- RbLiMoO4 (Cc), F at the O position (F(O)), 4a (0.24, 0.21, 0.57): r2SCAN with HSE06 band edges trap level Et − Ev (0/+) 3.92 eV, trap depth Ec − Et (0/+) 2.22 eV, trap level Et − Ev (-/0) 5.46 eV, trap depth Ec − Et (-/0) 0.67 eV
- Tm6UO12 (R-3), C on O's site, site 18f at 0.03 0.2 0.89: hybrid DFT (HSE06) (remark: 4f levels left out) trap level Et − Ev (3+/4+) 2.04 eV, trap depth Ec − Et (3+/4+) 1.68 eV, trap level Et − Ev (+/3+) 2.65 eV, trap depth Ec − Et (+/3+) 1.07 eV